Calculated properties

DFT (r2SCAN) gives beta-potassium silyl a unit cell volume of 319.6 Å³ and a number of atoms in the cell of 20.
r2SCAN+U predicts that F18Mn7 in P-1 has a unit cell volume of 376.8 Å³ and a number of formula units Z of 1.